DFT results

Cu [Fm-3m] (-2.25% biaxial strain in the (001) plane, other dimensions held) was studied in SevenNet-0 (machine-learned potential), where its energy relative to the unstrained cell equals 12.14 meV/atom and its mean in-plane stress, positive in tension equals -7.846 GPa.
Within r2SCAN meta-GGA, ScZr2S4 [P2/m] is found to have a magnetic moment of 0.0 μB per atom.
Within GGA-PBE, a sheet of ZrPtS2Se2 (+0.8% biaxial strain in its plane) is found to have a calculated smallest direct gap of 1.097 eV.
PbFe2O4 [R3] was studied in r2SCAN+U, where its formation energy equals -1.5 eV per atom.